Simulation summary

formula  space group  theory  result
Al8Cu4Mg  No. 139  r2SCAN  interband ε2 (0.5 eV) 108; interband ε2 (0.75 eV) 109; interband ε2 (1 eV) 86; interband ε2 (1.25 eV) 70; interband ε2 (1.5 eV) 47; interband ε2 (2 eV) 43
GaAu2  No. 36  r2SCAN  interband ε2 (0.5 eV) 95; interband ε2 (0.75 eV) 92; interband ε2 (1 eV) 72; interband ε2 (1.25 eV) 65; interband ε2 (1.5 eV) 54; interband ε2 (2 eV) 30
BiCu5Pd6  No. 65  r2SCAN  interband ε2 (3 eV) 9.6; interband ε2 (5 eV) 5.9
Al8Fe4Er  No. 139  r2SCAN  interband ε2 (3 eV) 15; interband ε2 (5 eV) 12
Al3Ir4Ti  No. 139  r2SCAN  interband ε2 (3 eV) 17; interband ε2 (5 eV) 11
AlMo8V2  No. 12  r2SCAN  interband ε2 (3 eV) 26; interband ε2 (5 eV) 16
MnHfB4  No. 191  r2SCAN  interband ε2 (3 eV) 11; interband ε2 (5 eV) 10
Fe2MnSi  P4/mmm  r2SCAN  interband ε2 (0.5 eV) 31; interband ε2 (0.75 eV) 43; interband ε2 (1 eV) 56; interband ε2 (1.25 eV) 51; interband ε2 (1.5 eV) 39; interband ε2 (2 eV) 26
In3Pt2Sr  No. 63  r2SCAN  interband ε2 (0.5 eV) 37; interband ε2 (0.75 eV) 35; interband ε2 (1 eV) 30; interband ε2 (1.25 eV) 22; interband ε2 (1.5 eV) 19; interband ε2 (2 eV) 20
Rh2LaGe2  No. 139  r2SCAN  interband ε2 (3 eV) 10; interband ε2 (5 eV) 9.1
In4RuSr  No. 63  r2SCAN  interband ε2 (3 eV) 10; interband ε2 (5 eV) 5.5
Pt3Hf2  No. 63  r2SCAN  interband ε2 (0.5 eV) 45; interband ε2 (0.75 eV) 26; interband ε2 (1 eV) 19; interband ε2 (1.25 eV) 20; interband ε2 (1.5 eV) 13; interband ε2 (2 eV) 8.3
Cd3Er  No. 63  r2SCAN  interband ε2 (3 eV) 12; interband ε2 (5 eV) 5.6
LaRh2GeN  Cmcm  r2SCAN  interband ε2 (0.5 eV) 84; interband ε2 (0.75 eV) 47; interband ε2 (1 eV) 30; interband ε2 (1.25 eV) 26; interband ε2 (1.5 eV) 20; interband ε2 (2 eV) 15
Zr3SiC2  No. 194  r2SCAN  interband ε2 (3 eV) 15; interband ε2 (5 eV) 8.7
VTaB2  No. 38  r2SCAN  interband ε2 (0.5 eV) 62; interband ε2 (0.75 eV) 49; interband ε2 (1 eV) 40; interband ε2 (1.25 eV) 37; interband ε2 (1.5 eV) 29; interband ε2 (2 eV) 19
TiAl (titanium monoaluminide)  No. 62  r2SCAN  interband ε2 (0.5 eV) 47; interband ε2 (0.75 eV) 40; interband ε2 (1 eV) 32; interband ε2 (1.25 eV) 27; interband ε2 (1.5 eV) 28; interband ε2 (2 eV) 21
SnZn2Pd4Ti  No. 123  r2SCAN  interband ε2 (0.5 eV) 38; interband ε2 (0.75 eV) 28; interband ε2 (1 eV) 23; interband ε2 (1.25 eV) 20; interband ε2 (1.5 eV) 23; interband ε2 (2 eV) 23
PdNiLaSbAs  No. 129  r2SCAN  interband ε2 (3 eV) 12; interband ε2 (5 eV) 8.0
InZn6Ag6  No. 191  r2SCAN  interband ε2 (3 eV) 7.9; interband ε2 (5 eV) 3.2
Ga2Ni6La3  No. 229  r2SCAN  interband ε2 (0.5 eV) 82; interband ε2 (0.75 eV) 63; interband ε2 (1 eV) 41; interband ε2 (1.25 eV) 33; interband ε2 (1.5 eV) 37; interband ε2 (2 eV) 24
PtNiTe2  No. 160  r2SCAN+rVV10  interband ε2 (3 eV) 9.4; interband ε2 (5 eV) 6.5
Rh2Bi3  R-3c  r2SCAN  interband ε2 (3 eV) 20; interband ε2 (5 eV) 6.0
BiIn2Mg2  No. 2  r2SCAN+rVV10  interband ε2 (3 eV) 10; interband ε2 (5 eV) 2.2
ScPd4CuGa2  P4/mmm  r2SCAN  interband ε2 (0.5 eV) 57; interband ε2 (0.75 eV) 33; interband ε2 (1 eV) 14; interband ε2 (1.25 eV) 7.4; interband ε2 (1.5 eV) 7.8; interband ε2 (2 eV) 16
GaIrNiLa2  No. 129  r2SCAN  interband ε2 (0.5 eV) 46; interband ε2 (0.75 eV) 32; interband ε2 (1 eV) 22; interband ε2 (1.25 eV) 22; interband ε2 (1.5 eV) 25; interband ε2 (2 eV) 19
Hf4Al3C6  P63/mmc  r2SCAN  interband ε2 (0.5 eV) 0.00; interband ε2 (0.75 eV) 0.00; interband ε2 (1 eV) 3.1; interband ε2 (1.25 eV) 20; interband ε2 (1.5 eV) 14; interband ε2 (2 eV) 4.6
AgPt6Rh  No. 123  r2SCAN  interband ε2 (0.5 eV) 106; interband ε2 (0.75 eV) 94; interband ε2 (1 eV) 88; interband ε2 (1.25 eV) 57; interband ε2 (1.5 eV) 37; interband ε2 (2 eV) 24
Mg2Au5Ga  Pbam  r2SCAN  interband ε2 (0.5 eV) 89; interband ε2 (0.75 eV) 41; interband ε2 (1 eV) 43; interband ε2 (1.25 eV) 35; interband ε2 (1.5 eV) 24; interband ε2 (2 eV) 15
ZnRu5Y6  No. 65  r2SCAN  interband ε2 (0.5 eV) 82; interband ε2 (0.75 eV) 58; interband ε2 (1 eV) 40; interband ε2 (1.25 eV) 23; interband ε2 (1.5 eV) 18; interband ε2 (2 eV) 13
ZnRuCoNb  No. 216  r2SCAN  interband ε2 (0.5 eV) 46; interband ε2 (0.75 eV) 40; interband ε2 (1 eV) 37; interband ε2 (1.25 eV) 31; interband ε2 (1.5 eV) 28; interband ε2 (2 eV) 30
Sn7Ru3  No. 229  r2SCAN  interband ε2 (0.5 eV) 57; interband ε2 (0.75 eV) 38; interband ε2 (1 eV) 35; interband ε2 (1.25 eV) 20; interband ε2 (1.5 eV) 13; interband ε2 (2 eV) 11